Computed values

PBEsol+SOC gives potassium praseodymium oxide (KPrO2) (R-3m) (remark: other calculations of this phase find no net moment) a net moment per formula unit of 1.96 μB. GGA-PBE predicts that intermetallic La3Al (Pnma) has a net moment per formula unit of 0.00 μB. r²SCAN+D4 predicts that AlAsO3 (R-3) has a net moment per formula unit of 0.00 μB. r²SCAN predicts that intermetallic Ba5Mg3 (P4/mmm) has a net moment per formula unit of 0.29 μB.